Mn3Co4Sn (No. 229) / DFT-r2SCAN / volume of the unit cell (16 atoms): 198.1 Å³
Ga4NPSb2 (R3m) / MS2 / unit cell volume (hexagonal axes): 520.8 Å³ / number of formula units Z: 3 / volume per atom: 21.70 Å³
rock-salt ZrC / DFT-r2SCAN / conventional cell volume (8 atoms): 104.7 Å³ / volume per atom: 13.09 Å³
BeAg2PbTe4 (No. 121) / PET-OMAD-S (machine-learned potential) / volume of the unit cell (16 atoms): 483.2 Å³
SrZrSe3 (No. 62) / DFT-HSE06 / cell volume V: 521.6 Å³ / number of formula units Z: 4
BiCuOSe (No. 129) / LAK / unit cell volume: 147.4 Å³ / number of formula units Z: 2 / volume per atom: 18.43 Å³
ZrTiPd2Si4 (No. 6) / PET-OMat-S (machine-learned potential) / unit cell volume (8 atoms): 125.7 Å³
TaGa (Cmcm) / PET-OMAD-S (machine-learned potential) / volume of the unit cell (8 atoms): 128.0 Å³
Cr2Sn2S5 (P-1) / r2SCAN+rVV10 / cell volume V: 372.2 Å³ / number of formula units Z: 2
Fe2O3 (No. 187) / DFT-HSE06 / unit cell volume: 326.0 Å³ / number of formula units Z: 4
WTiSn2S8 (No. 12) / DFT-HSE06 / cell volume (Z = 2): 539.4 Å³ / volume per atom: 22.48 Å³
Hf5Fe3 (No. 123) / DFT-r2SCAN / volume of the unit cell: 139.6 Å³ / number of atoms in the cell: 8 / volume per atom: 17.45 Å³
NaTmYb2O4 (No. 65) / DFT-r2SCAN / conventional cell volume (16 atoms): 213.9 Å³
Cs3Bi (No. 225) / DFT (LDA) / unit cell volume: 718.8 Å³ / number of formula units Z: 4 / volume per atom: 44.92 Å³
Cu2CrSnS4 (No. 121) / DFT-r2SCAN / conventional cell volume (Z = 2): 322.2 Å³
Cs2NaLiSe4 (No. 121) / DFT-r2SCAN / volume of the unit cell: 558.1 Å³ / number of formula units Z: 2
Co3CuAl4 (No. 123) / DFT-PBEsol / unit cell volume: 93.10 Å³ / number of formula units Z: 1
NiAs-type MgS / WC / cell volume (Z = 2): 71.60 Å³ / volume per atom: 17.90 Å³
AgAl (No. 65) / DFT-PBE / cell volume V (Z = 2): 69.15 Å³
Sc2ZnAl (P4/mmm) / DFT-PBEsol / cell volume (Z = 1): 73.67 Å³
beta-GeS2 (P21/c) / DFT (LDA) / cell volume V (Z = 16): 1158 Å³ / volume per atom: 24.13 Å³
ScTiHf2Pd12 (No. 139) / mBEEF / unit cell volume: 487.1 Å³ / number of atoms in the cell: 32
melilite-type Sr2ZnSi2O7 / DFT-r2SCAN / cell volume (Z = 2): 331.2 Å³
K2IrBr6 (No. 225) / r2SCAN+rVV10 / unit cell volume (Z = 4): 1051 Å³